r2SCAN run on Li₂CuRuF₈ (Cmmm) finished: effective mass of electrons along the crystallographic b axis = 19 m_e, electron effective mass along [100] = 20 m_e
r2SCAN run on Na₂CaPuF₈ (I4̄m2) finished: electron effective mass in the ab plane = 31 m_e
r2SCAN+rVV10 run on InSbSe (Pm) finished: effective mass of electrons along the crystallographic b axis = 0.29 m_e, electron effective mass at 23° from the a axis = 0.30 m_e, me* (23° from c*) = 0.62 m_e
r2SCAN+U run on Tl2CoF4 (C2/m) finished: electron effective mass along [100] = 0.43 m_e, electron effective mass perpendicular to the ab plane = 0.68 m_e, effective mass of electrons along the crystallographic b axis = 0.71 m_e
r2SCAN run on Rb₃SrCd₂F₉ (P3̄m1) finished: electron effective mass in the ab plane = 0.50 m_e, me* along c = 0.57 m_e
r2SCAN+rVV10 run on Tl3ScSb2Se6 (C2/m) finished: effective electron mass at 14° to the c direction = 0.21 m_e, effective electron mass at 14° to the a* axis = 0.30 m_e, effective mass of electrons along the crystallographic b axis = 0.32 m_e
r2SCAN run on CeCdV₂O₈ (I4̄m2) finished: me* along c = 15 m_e
r2SCAN+rVV10 run on Cs₂MnGaS₄ (Fddd) finished: me* along c = 1.1 m_e, electron effective mass along [100] = 1.4 m_e, effective mass of electrons along the crystallographic b axis = 2.1 m_e
r2SCAN+rVV10 run on Rb₂PrCl₅ (Pnma) finished: electron effective mass along [100] = 2.2 m_e, effective mass of electrons along the crystallographic b axis = 4.0 m_e, me* along c = 16 m_e
r2SCAN+rVV10 run on KPbInBr6 (P-31c) finished: electron effective mass in the ab plane = 2.8 m_e, me* along c = 2.7 m_e
r2SCAN+rVV10 run on CaYbInS4 (Pnma) finished: effective mass of electrons along the crystallographic b axis = 4.2 m_e
r2SCAN run on InGeIrO6 (P-31c) finished: electron effective mass in the ab plane = 0.88 m_e, me* along c = 41 m_e
r2SCAN run on Na₂TiGeS₅ (Cmc2₁) finished: electron effective mass along [100] = 0.83 m_e, me* along c = 9.1 m_e
r2SCAN run on SmMoO4Br (P-1) finished: me* (16° from c*) = 1.1 m_e, effective electron mass at 9° to the b* axis = 1.6 m_e, electron effective mass at 10° from the a axis = 1.8 m_e
r2SCAN run on Li₄GaRh₃O₈ (R3̄m) finished: electron effective mass in the ab plane = 1.0 m_e, me* along c = 1.9 m_e
r2SCAN run on Rb₂Li₂SiO₄ (P1̄) finished: conduction-band effective mass at 10° from [110] = 0.45 m_e, conduction-band effective mass at 12° from [101̄] = 0.48 m_e, conduction-band effective mass at 19° from [11̄1] = 0.50 m_e